First-principles data

## cubic BP(110) covered by monoclinic Lu₂SiO₅(20-1)
r2SCAN+rVV10 with HSE06 band edges results
valence offset (film less substrate): -3.47 eV
conduction offset (film less substrate): 1.10 eV

## 2H delafossite AgAlO₂, p-type conduction
PBEsol on HSE06 bands results
density of states mass of all valleys at 300 K: 17 m_e
effective density of states at 300 K: 180 ×10¹⁹ per cm³
modelled Seebeck coefficient at 1e18 per cm3 at 300 K: 770 μV/K
modelled highest power factor at 300 K: 30 μW/(cm K²)
electronic permittivity: 5.10
static permittivity: 9.7

## cubic perovskite SrSiO₃
hybrid DFT (HSE06) results
onset of strong absorption (10 per μm): 8.342 eV
reflectance at 589 nm: 9.202 %
refractive index at 589 nm: 1.871
extinction coefficient at 589 nm: 0.000
refractive index at 193 nm: 2.068
extinction coefficient at 193 nm: 0.088
measured: SrSiO3 (monoclinic): refractive index = 1.637 (at 589 nm, larger of two listed indices)

## TaNiIrZn (I-4m2)
DFT (r2SCAN) results
quadrupole coupling size (Ni): 19.7 MHz
highest NQR line (Ni): 9.87 MHz
field gradient Vzz (Zn): 1.50 ×10²¹ V/m²
field gradient's asymmetry (Zn): 0.00
quadrupole coupling size (Zn): 4.42 MHz
highest NQR line (Zn): 1.33 MHz

## (010)-oriented NiGe contact on (001)-oriented germanium, with arsenic substituted for germanium at the interface, at a coverage of 1.55 × 10¹⁴ atoms cm⁻²
hybrid DFT (HSE06) results
remark: an idealized interface; the same calculation in r2SCAN failed its lab check
electron barrier: 0.59 eV
hole barrier: 0.16 eV

## monoclinic HoWO₄Cl (C2/m), n-type carriers
hybrid DFT (HSE06) results
highest power factor over relaxation time (300 K): 4.6 ×10¹⁰ W/(m K² s)
highest power factor over relaxation time (600 K): 12 ×10¹⁰ W/(m K² s)
highest power factor over relaxation time (900 K): 18 ×10¹⁰ W/(m K² s)

## monoclinic AcGeF₇ (P2₁/m)
DFT (r2SCAN) results
electron density of states mass: 0.61 m_e
effective density of conduction states at 300 K: 1.2e+19 per cm³
distance to the next conduction band: 0.80 eV
hole mass: 4.3 m_e
hole density of states mass: 13 m_e
effective density of valence states at 300 K: 1.1e+21 per cm³

## monoclinic Na₃MnTi₂Te₆ (C2/m)
r2SCAN+rVV10 results
calculated band gap: 0.05 eV